Computed values

We ran PET-OMat-S (machine-learned potential) on CoMn4Te6 in #148 and found that its unit cell volume (hexagonal axes) is 759.4 Å³ and its number of formula units Z is 3.
When body-centered tetragonal indium metal is calculated with vdW-DF-cx, the conventional cell volume is 51.64 Å³ and the number of atoms in the cell is 2.
When Mn2SrGe in #129 is calculated with DFT-r2SCAN, the unit cell volume is 1747 Å³ and the number of formula units Z is 20.
We ran DFT-PBEsol on CaCO3 in Pnma and found that its unit cell volume (Z = 4) is 247.0 Å³ and its volume per atom is 12.35 Å³.
When Co2RuW in #123 is calculated with DFT-HSE06, the unit cell volume (4 atoms) is 48.37 Å³.
When Ti2MoPt in P4/mmm is calculated with revTPSS, the cell volume (Z = 1) is 61.54 Å³ and the volume per atom is 15.38 Å³.
We ran r2SCAN+U on Fe2Bi4O9 in #114 and found that its volume of the conventional unit cell (Z = 2) is 435.9 Å³.
When Zn2HgCd3Se6 in #8 is calculated with DFT-PBE, the cell volume V is 667.5 Å³, the number of formula units Z is 2 and the volume per atom is 27.81 Å³.
When Li5AlTe4 in P21/m is calculated with DFT-r2SCAN, the volume of the conventional unit cell (Z = 2) is 499.8 Å³ and the volume per atom is 24.99 Å³.
We ran DFT-HSE06 on V7Ru in I4/mmm and found that its volume of the unit cell is 207.0 Å³ and its number of formula units Z is 2.
When BeAgVO4 in I-4 is calculated with SevenNet-l3i5 (machine-learned potential), the volume of the unit cell is 189.1 Å³, the number of formula units Z is 2 and the volume per atom is 13.51 Å³.
We ran rev-vdW-DF2 on TaFeTe4 in #187 and found that its unit-cell volume is 150.8 Å³ and its number of atoms in the cell is 6.